First-principles data

Task: estimate the r²SCAN+U result for FeClF<sub>2</sub> [Cc, No. 9].
Answer: maximum altermagnetic spin splitting 0.19 eV, average altermagnetic spin splitting 0.029 eV and energy by which the lowest altermagnetic ordering is favored over its best non-AM competitor 42.7 meV per magnetic atom

Q: What does r²SCAN+U give for Li3Co2TaO6 [Fddd]?
A: The maximum altermagnetic spin splitting is 0.21 eV, the average altermagnetic spin splitting is 0.039 eV and the energy by which the lowest altermagnetic ordering is favored over its best non-AM competitor is 3.2 meV per magnetic atom.

Q: What does r²SCAN+rVV10 give for BaFe2O4 [P6322]?
A: The maximum altermagnetic spin splitting is 0.04 eV and the energy by which the lowest altermagnetic ordering is favored over its best non-AM competitor is 102.1 meV per magnetic atom.

Q: What does r²SCAN+U give for NiFeVO<sub>5</sub> [C2/c, No. 15]?
A: The maximum altermagnetic spin splitting is 0.35 eV, the average altermagnetic spin splitting is 0.076 eV and the energy by which the lowest altermagnetic ordering is favored over its best non-AM competitor is 22.4 meV per magnetic atom.

Task: estimate the r²SCAN+U result for GaV2O4 [I41/amd].
Answer: maximum altermagnetic spin splitting 0.31 eV and average altermagnetic spin splitting 0.064 eV

Q: What does DFT (r2SCAN) give for NaCrF<sub>4</sub> [P-42<sub>1</sub>m, No. 113]?
A: The maximum altermagnetic spin splitting is 0.04 eV, the average altermagnetic spin splitting is 0.010 eV and the energy by which the lowest altermagnetic ordering is favored over its best non-AM competitor is -0.1 meV per magnetic atom.

Q: What does r²SCAN+U give for Li3Co2SbO6 [Fddd]?
A: The maximum altermagnetic spin splitting is 0.19 eV, the average altermagnetic spin splitting is 0.030 eV and the energy by which the lowest altermagnetic ordering is favored over its best non-AM competitor is 3.8 meV per magnetic atom.

Task: estimate the r²SCAN+U result for NiMn(BO<sub>3</sub>)F [Pna2<sub>1</sub>, No. 33].
Answer: maximum altermagnetic spin splitting 0.05 eV, average altermagnetic spin splitting 0.010 eV and energy by which the lowest altermagnetic ordering is favored over its best non-AM competitor 3.6 meV per magnetic atom

Task: estimate the DFT (r2SCAN) result for CoBrCl [Pmn2<sub>1</sub>, No. 31].
Answer: maximum altermagnetic spin splitting 0.31 eV, average altermagnetic spin splitting 0.047 eV and energy by which the lowest altermagnetic ordering is favored over its best non-AM competitor 11.5 meV per magnetic atom

Q: What does r²SCAN+U give for Cr<sub>3</sub>O<sub>2</sub>F<sub>5</sub> [C2/c, No. 15]?
A: The maximum altermagnetic spin splitting is 0.18 eV, the average altermagnetic spin splitting is 0.027 eV and the energy by which the lowest altermagnetic ordering is favored over its best non-AM competitor is 1.3 meV per magnetic atom.

Task: estimate the DFT (r2SCAN) result for LiSr2FeN2 [P42/mnm].
Answer: maximum altermagnetic spin splitting 0.25 eV, average altermagnetic spin splitting 0.060 eV and energy by which the lowest altermagnetic ordering is favored over its best non-AM competitor 0.4 meV per magnetic atom

Q: What does r²SCAN+U give for Sr<sub>2</sub>Fe<sub>2</sub>O<sub>5</sub> [Pnma, No. 62]?
A: The maximum altermagnetic spin splitting is 0.07 eV, the average altermagnetic spin splitting is 0.010 eV and the energy by which the lowest altermagnetic ordering is favored over its best non-AM competitor is 47.1 meV per magnetic atom.

Task: estimate the DFT (r2SCAN) result for RuSbO₄ [I4₁md].
Answer: maximum altermagnetic spin splitting 0.46 eV, average altermagnetic spin splitting 0.089 eV and energy by which the lowest altermagnetic ordering is favored over its best non-AM competitor 5.1 meV per magnetic atom

Task: estimate the DFT (r2SCAN) result for NiFeSe4 [P21/c].
Answer: maximum altermagnetic spin splitting 0.33 eV, average altermagnetic spin splitting 0.046 eV and energy by which the lowest altermagnetic ordering is favored over its best non-AM competitor 55.5 meV per magnetic atom

Task: estimate the r²SCAN+U result for FeO [I41/acd].
Answer: maximum altermagnetic spin splitting 0.15 eV and energy by which the lowest altermagnetic ordering is favored over its best non-AM competitor 19.2 meV per magnetic atom

Q: What does r²SCAN+U give for Fe<sub>2</sub>O(PO<sub>4</sub>) [C2/c, No. 15]?
A: The maximum altermagnetic spin splitting is 0.55 eV, the average altermagnetic spin splitting is 0.192 eV and the energy by which the lowest altermagnetic ordering is favored over its best non-AM competitor is 57.9 meV per magnetic atom.

Task: estimate the r²SCAN+U result for AgCoF5 [C2/c].
Answer: maximum altermagnetic spin splitting 0.11 eV, average altermagnetic spin splitting 0.021 eV and energy by which the lowest altermagnetic ordering is favored over its best non-AM competitor 13.4 meV per magnetic atom

Q: What does r²SCAN+U give for FeTiO<sub>3</sub> [Cc, No. 9]?
A: The maximum altermagnetic spin splitting is 0.07 eV, the average altermagnetic spin splitting is 0.019 eV and the energy by which the lowest altermagnetic ordering is favored over its best non-AM competitor is 1.7 meV per magnetic atom.